First-principles data

Within r²SCAN, Al<sub>3</sub>TiDy<sub>2</sub> in R-3m is found to have a ρ of 6.05 g/cm3, a decomposition energy (negative if stable) of -22 meV per atom and a N(E<sub>F</sub>) of 0.32 per eV per atom.
InLiK<sub>2</sub>P<sub>2</sub> in Ibam was studied in r2SCAN+rVV10, where its ρ equals 2.93 g/cm3 and its cohesive energy per atom equals 2.85 eV/atom.